Computed values

When S on the Si site (S_{Si}) in Ag2HgSiS4 in I-42m, no. 121 is calculated with r2SCAN with HSE06 band edges, the number of unpaired electrons (q = +2) is 0.00, the number of unpaired electrons (q = +1) is 1, the number of unpaired electrons (q = 0) is 0.00, the number of unpaired electrons (q = -1) is 1 and the number of unpaired electrons (q = -2) is 0.00.

When a Ti vacancy defect (v_{Ti}) in Ti2FePtSb2 in I-42d, no. 122 is calculated with r2SCAN with HSE06 band edges, the number of unpaired electrons (q = +1) is 3, the number of unpaired electrons (q = 0) is 4, the number of unpaired electrons (q = -2) is 2, the number of unpaired electrons (q = -3) is 1 and the number of unpaired electrons (q = -4) is 0.00.

We ran r2SCAN+rVV10 with HSE06 band edges on Cl on S's site in 3R-WS2 in R3m (site 3a at 0 0 0.42) and found that its number of unpaired electrons (q = +1) is 0.00, its number of unpaired electrons (q = 0) is 1 and its number of unpaired electrons (q = -1) is 0.00.

We ran r2SCAN with HSE06 band edges on substitutional Li on the Cd site (Li_{Cd}) in MgCdO2 in R3m, no. 160 (remark: further charges may be stable) and found that its number of unpaired electrons (q = 0) is 1 and its number of unpaired electrons (q = -1) is 0.00.